Computed values

Within r2SCAN, Sc₄TlIn₃Se₈ (space group R3̄m) is found to have an energy of formation of -1.39 eV/atom.
Within r2SCAN, TmCuW2O8 (space group P2/c) is found to have an energy of formation of -2.49 eV/atom.
Within r2SCAN, SrPd₂Zn₉ (space group I4₁/amd) is found to have an energy of formation of -0.36 eV/atom.
C₆H₆BrNO₂ (space group P2₁/c) was studied in r2SCAN+rVV10, where its energy of formation equals -0.36 eV/atom.
CuPtO₂ (space group Pmna) was studied in r2SCAN+U, where its energy of formation equals -0.74 eV/atom.
Within r2SCAN+rVV10, CrZr3Se8 (space group R-3m) is found to have an energy of formation of -1.29 eV/atom.
W₂IrRh (space group Pmm2) was studied in mBEEF, where its energy of formation equals -0.27 eV/atom.
ordered Si₀.₂₅Ge₀.₇₅C (space group P4̄3m) was studied in PBEsol, where its energy of formation equals 0.21 eV/atom.
MgCo₄(TeO₃)₄Cl₂ (space group C2/c) was studied in r2SCAN+U+rVV10, where its energy of formation equals -1.38 eV/atom.
MoAs (space group Cmcm) was studied in AM05 (remark: doubtful: it includes the strain energy of another functional's geometry), where its energy of formation equals -0.14 eV/atom.
Nb2Ni (space group I4/mcm) was studied in r2SCAN, where its energy of formation equals -0.17 eV/atom.
Mn3Ni2Be20Al5 (space group R3m) was studied in r2SCAN, where its energy of formation equals -0.21 eV/atom.